Simulation summary

MoNi4 (R-3m)
functional: r²SCAN
volume of the unit cell (hexagonal axes, Z = 3): 176.1 Å³
volume per atom: 11.74 Å³

Hf5ZrMnZn5 (Imm2)
functional: GGA-PBEsol
conventional cell volume: 409.0 Å³
number of formula units Z: 2